DFT results

| Formula | Space group | Case | Functional | r²SCAN adhesion energy per unit area on magnesium (0001) [J m-2] | Ratio of work of adhesion to work of cohesion for the interface with Mg(0001) (DFT-r2SCAN) |
|---|---|---|---|---|---|
| La8GeP5 | I-4 | - | r2SCAN meta-GGA | 0.93 | 0.76 |
| B3BeZr2 | No. 191 | partner: Mg(0001) | r2SCAN meta-GGA | 3.44 | 2.82 |